DFT results

| Formula | Space group | Theory | Result |
|---|---|---|---|
| ZrTiO3 | Ibca | r2SCAN+U | cell volume 995.2 Å³; number of formula units Z 16 |
| Gd3Pd3AlGa2 | Amm2 | GGA-PBEsol | cell volume (Z = 2) 350.2 Å³ |